| Compound | Space group | Functional | Shear modulus [GPa] | E [GPa] | Poisson ratio (ν) | Mass density [g cm⁻³] | B [GPa] | A^U |
|---|---|---|---|---|---|---|---|---|
| SrMgRu2Ge2 | P4mm | r2SCAN | 38.7 | 97.4 | 0.26 | 6.24 | 62.5 | 1.4 |